Computed values

CsNaZn2Br6 (space group C2/c, #15) was studied in r2SCAN+rVV10, where its E_hull equals 57 meV atom⁻¹, its atomization energy per atom equals 2.76 eV per atom and its mass per unit volume equals 3.49 g/cm^3.
LiSr2TcH6 (space group P-3m1, #164) was studied in r2SCAN, where its E_hull equals 36 meV atom⁻¹, its atomization energy per atom equals 3.10 eV per atom and its mass per unit volume equals 3.95 g/cm^3.
C10H10AgClN4O4S (space group P2_12_12, #18) was studied in r2SCAN+rVV10, where its E_hull equals 517 meV atom⁻¹, its atomization energy per atom equals 4.50 eV per atom and its mass per unit volume equals 2.16 g/cm^3.
Within r2SCAN+rVV10, C12H22Si2 (space group P21/c) is found to have an E_hull of 77 meV atom⁻¹, an atomization energy per atom of 4.42 eV per atom and a mass per unit volume of 1.10 g/cm^3.
Within r2SCAN, Mg2GaPN4 (space group Pmn21) is found to have an E_hull of 34 meV atom⁻¹, an atomization energy per atom of 4.57 eV per atom and a mass per unit volume of 3.88 g/cm^3.
Sc7CBr12 (space group R3, #146) was studied in r2SCAN+rVV10, where its E_hull equals 0.0 meV atom⁻¹, its atomization energy per atom equals 4.51 eV per atom and its mass per unit volume equals 4.35 g/cm^3.
RbTl(HF2)2 (space group I422, #97) was studied in r2SCAN, where its E_hull equals 1 meV atom⁻¹, its atomization energy per atom equals 3.50 eV per atom, its mass per unit volume equals 4.99 g/cm^3 and its SOC-corrected formation energy equals -2.094 eV per atom.
Within r2SCAN, K2Ni3S4 (space group Fddd, #70) is found to have an E_hull of 0.0 meV atom⁻¹, an atomization energy per atom of 3.92 eV per atom and a mass per unit volume of 3.38 g/cm^3.
Measurements on ZnGa2Se4 (phase not stated) find a density of 5.21 g/cm³ (defect chalcopyrite structure uncertain). ZnGa2Se4 (space group P-42m, #111) was studied in r2SCAN, where its E_hull equals 9 meV atom⁻¹, its atomization energy per atom equals 3.23 eV per atom and its mass per unit volume equals 5.14 g/cm^3.
Within r2SCAN, Ba4PbF10 (space group I4/mmm, #139) is found to have an E_hull of 4 meV atom⁻¹, an atomization energy per atom of 5.17 eV per atom, a mass per unit volume of 5.43 g/cm^3 and a SOC-corrected formation energy of -3.828 eV per atom.
NaY(CO3)F2 (space group Pnma, #62) was studied in r2SCAN, where its E_hull equals 0.0 meV atom⁻¹, its atomization energy per atom equals 5.84 eV per atom and its mass per unit volume equals 3.47 g/cm^3.
Within r2SCAN+rVV10, C2O3F6 (space group P-1) is found to have an E_hull of 185 meV atom⁻¹, an atomization energy per atom of 4.07 eV per atom and a mass per unit volume of 2.43 g/cm^3.
Within r2SCAN, K4PbU3O12 (space group Im-3m) is found to have an E_hull of 3 meV atom⁻¹, an atomization energy per atom of 5.65 eV per atom, a mass per unit volume of 6.36 g/cm^3 and a SOC-corrected formation energy of -2.828 eV per atom.
Within r2SCAN+rVV10, SrDyAgSe3 (space group P21/m) (remark: 4f levels left out) is found to have an E_hull of 0.0 meV atom⁻¹ and a mass per unit volume of 6.38 g/cm^3.
Within r2SCAN, Ca5C2Se (space group Cm, #8) is found to have an E_hull of 91 meV atom⁻¹, an atomization energy per atom of 4.13 eV per atom and a mass per unit volume of 2.16 g/cm^3.
C12H8FN2O2V (space group P-1, #2) was studied in r2SCAN+rVV10, where its E_hull equals 202 meV atom⁻¹, its atomization energy per atom equals 5.49 eV per atom and its mass per unit volume equals 1.84 g/cm^3.
Within r2SCAN, Na2CuAlAs2 (space group Ibam, #72) is found to have an E_hull of 0.0 meV atom⁻¹, an atomization energy per atom of 3.11 eV per atom and a mass per unit volume of 4.05 g/cm^3.
Within r2SCAN, K3TaCl2F6 (space group P-3m1, #164) is found to have an E_hull of 31 meV atom⁻¹, an atomization energy per atom of 4.59 eV per atom, a mass per unit volume of 3.33 g/cm^3 and a SOC-corrected formation energy of -3.055 eV per atom.
K3TiBr7 (space group Cm) was studied in r2SCAN+rVV10, where its E_hull equals 79 meV atom⁻¹, its atomization energy per atom equals 3.29 eV per atom and its mass per unit volume equals 3.35 g/cm^3.
Within r2SCAN+U, TlBa2YCu2O7 (space group P4/mmm, #123) is found to have an E_hull of 0.0 meV atom⁻¹, a mass per unit volume of 7.20 g/cm^3 and a SOC-corrected formation energy of -2.124 eV per atom.
Within r2SCAN+rVV10, Cs2AcScSe4 (space group P2/m) is found to have an E_hull of 59 meV atom⁻¹, an atomization energy per atom of 4.48 eV per atom, a mass per unit volume of 5.28 g/cm^3 and a SOC-corrected formation energy of -1.925 eV per atom.
Li8HfO6 (space group R-3, #148) was studied in r2SCAN, where its E_hull equals 0.0 meV atom⁻¹, its atomization energy per atom equals 4.80 eV per atom, its mass per unit volume equals 4.17 g/cm^3 and its SOC-corrected formation energy equals -2.402 eV per atom.
Within r2SCAN+U, FeInO3 (space group R-3, #148) is found to have an E_hull of 54 meV atom⁻¹ and a mass per unit volume of 6.33 g/cm^3.
Zn2SnGeP4 (space group I-4, #82) was studied in r2SCAN, where its E_hull equals 7 meV atom⁻¹, its atomization energy per atom equals 3.23 eV per atom, its mass per unit volume equals 4.36 g/cm^3 and its SOC-corrected formation energy equals -0.274 eV per atom.